Task: estimate the r²SCAN result for ScHf<sub>2</sub>N<sub>3</sub> [P-3m1, No. 164].
Answer: daylight transmission at 10 nm thickness 79 %, hyperbolic bandwidth 0.00 eV and mean imaginary part of the interband dielectric function from 800 to 2500 nm 15

Task: estimate the r2SCAN+U result for MnNbVO<sub>6</sub> [Cm, No. 8].
Answer: Néel temperature T<sub>N</sub> 18 K, mean-field estimate of the ordering temperature 32 K, Curie-Weiss temperature θ<sub>CW</sub> 27 K, energy span of the magnon dispersion 5.6 meV, fastest spin-wave speed 0.40 km/s and lowest spin-wave speed c<sub>min</sub> 0.17 km/s

Task: estimate the r2SCAN+rVV10 result for Y6SnTe3Se2 [C2/m].
Answer: mean Y Bader volume 16.9 Å3, mean Sn Bader volume 40.5 Å3, mean Te Bader volume 40.5 Å3 and mean Se Bader volume 32.7 Å3

Task: estimate the r²SCAN result for Ca<sub>2</sub>In<sub>3</sub>Si<sub>2</sub> [C2/m, No. 12].
Answer: optical dielectric constant (real part, 633 nm) -6.0 and imaginary permittivity ε″ at 633 nm 23